Computed values

According to r2SCAN, Sc3Mn2IrGe3 (space group Amm2) has a states at Fermi level with spin-orbit coupling of 0.44 per eV per atom.
At the r2SCAN level, UCoGe (space group P6_3/mmc) shows a states at Fermi level with spin-orbit coupling of 0.55 per eV per atom.